First-principles data

Task: estimate the r2SCAN+rVV10 result for orthorhombic La3BiO4Br4 in No. 25.
Answer: E_f -2.82 eV atom⁻¹

Q: What does vdW-DF3-opt2 give for PbHfN2 in P-3m1?
A: The E_f is -0.82 eV atom⁻¹.